Calculated properties

## potassium lead actinium chloride (KPb2AcCl8) in Pmmm
r2SCAN+rVV10 results
3p-projected electron count per K site in the occupied bands: 6.0
occupied K 3p band center relative to the valence band maximum: -11.00 eV
6s-projected electron count per Pb site in the occupied bands: 2.0
occupied Pb 6s band center relative to the valence band maximum: -5.69 eV
6p-projected electron count per Pb site in the occupied bands: 1.2
6d-projected electron count per Ac site in the occupied bands: 1.5

## CsK2V3F12 in P-1
r2SCAN+U results
5p-projected electron count per Cs site in the occupied bands: 5.9
occupied Cs 5p band center relative to the valence band maximum: -6.98 eV
3p-projected electron count per K site in the occupied bands: 6.0
occupied K 3p band center relative to the valence band maximum: -12.94 eV
3d-projected electron count per V site in the occupied bands: 2.9
occupied V 3d band center relative to the valence band maximum: -2.45 eV

## thallium indium bromide (TlInBr3) in P21/c
r2SCAN+rVV10 results
6s-projected electron count per Tl site in the occupied bands: 2.0
occupied Tl 6s band center relative to the valence band maximum: -3.74 eV
6p-projected electron count per Tl site in the occupied bands: 0.8
5s-projected electron count per In site in the occupied bands: 1.1
occupied In 5s band center relative to the valence band maximum: -4.99 eV
5p-projected electron count per In site in the occupied bands: 1.6

## AgGa2Te3I in Cm
r2SCAN+rVV10 results
4d-projected electron count per Ag site in the occupied bands: 9.9
occupied Ag 4d band center relative to the valence band maximum: -4.01 eV
4s-projected electron count per Ga site in the occupied bands: 1.1
occupied Ga 4s band center relative to the valence band maximum: -7.53 eV
4p-projected electron count per Ga site in the occupied bands: 1.9
5s-projected electron count per Te site in the occupied bands: 1.7

## magnesium gold gallium germanide (Mg3AuGa3Ge2) in P-62m
r2SCAN results
4s-projected electron count per Ge site in the occupied bands: 1.5
germanium 4s band centre (filled states only, Fermi level at zero): -8.99 eV
4p-projected electron count per Ge site in the occupied bands: 3.6
germanium 4p band centre (filled states only, Fermi level at zero): -3.39 eV

## intermetallic Ca3Pd2Cu in Pnma
r2SCAN results
4d-projected electron count per Pd site in the occupied bands: 9.7
palladium 4d band centre (filled states only, Fermi level at zero): -2.87 eV
3d-projected electron count per Cu site in the occupied bands: 9.8
copper 3d band centre (filled states only, Fermi level at zero): -2.94 eV

## lanthanum palladium platinum silicide (La2Pd3PtSi4) in P-4m2
r2SCAN results
5d-projected electron count per La site in the occupied bands: 2.2
lanthanum 5d band centre (filled states only, Fermi level at zero): -2.71 eV
4f-projected electron count per La site in the occupied bands: 0.2
lanthanum 4f band centre (filled states only, Fermi level at zero): -2.19 eV
4d-projected electron count per Pd site in the occupied bands: 9.2
palladium 4d band centre (filled states only, Fermi level at zero): -4.09 eV

## intermetallic Ni2Pt2Cu in Immm
r2SCAN results
3d-projected electron count per Ni site in the occupied bands: 8.7
nickel 3d band centre (filled states only, Fermi level at zero): -2.06 eV
5d-projected electron count per Pt site in the occupied bands: 9.1
platinum 5d band centre (filled states only, Fermi level at zero): -3.51 eV
3d-projected electron count per Cu site in the occupied bands: 9.7
copper 3d band centre (filled states only, Fermi level at zero): -2.58 eV

## Sc4AuGeO in Cmcm
r2SCAN results
4p-projected electron count per Ge site in the occupied bands: 3.5
germanium 4p band centre (filled states only, Fermi level at zero): -2.37 eV
2p-projected electron count per O site in the occupied bands: 4.9
oxygen 2p band centre (filled states only, Fermi level at zero): -6.70 eV

## cesium thallium plutonium oxide (Cs3Tl2PuO6) in C2/m
r2SCAN+U results
6d-projected electron count per Pu site in the occupied bands: 1.7
occupied Pu 6d band center relative to the valence band maximum: -3.08 eV
5f-projected electron count per Pu site in the occupied bands: 4.7
occupied Pu 5f band center relative to the valence band maximum: -1.49 eV
2p-projected electron count per O site in the occupied bands: 4.7
occupied O 2p band center relative to the valence band maximum: -1.54 eV

## yttrium cobalt aluminum silicide (Y3CoAl3Si2) in P-62m
r2SCAN results
3p-projected electron count per Si site in the occupied bands: 3.0
silicon 3p band centre (filled states only, Fermi level at zero): -2.91 eV

## LiTh2(PO4)3 in Cc
r2SCAN results
2p-projected electron count per O site in the occupied bands: 4.9
occupied O 2p band center relative to the valence band maximum: -2.62 eV

## potassium yttrium titanium sulfide (K3Y3TiS8) in R-3m
r2SCAN+rVV10 results
3p-projected electron count per K site in the occupied bands: 6.0
occupied K 3p band center relative to the valence band maximum: -12.88 eV
4d-projected electron count per Y site in the occupied bands: 1.8
3d-projected electron count per Ti site in the occupied bands: 2.5
3p-projected electron count per S site in the occupied bands: 4.9
occupied S 3p band center relative to the valence band maximum: -1.72 eV

## potassium zinc indium bromide (KZnInBr4) in P21/m
r2SCAN+rVV10 results
5p-projected electron count per In site in the occupied bands: 0.8
4p-projected electron count per Br site in the occupied bands: 5.6
occupied Br 4p band center relative to the valence band maximum: -2.01 eV

## Ba2Rh5Sn4 in Fmmm
r2SCAN results
5p-projected electron count per Sn site in the occupied bands: 2.7
tin 5p band centre (filled states only, Fermi level at zero): -3.17 eV

## C15H15IN2O4 in Cc
r2SCAN+rVV10 results
2p-projected electron count per C site in the occupied bands: 2.7
occupied C 2p band center relative to the valence band maximum: -5.14 eV
1s-projected electron count per H site in the occupied bands: 0.6
occupied H 1s band center relative to the valence band maximum: -6.16 eV
2p-projected electron count per O site in the occupied bands: 4.6
occupied O 2p band center relative to the valence band maximum: -4.50 eV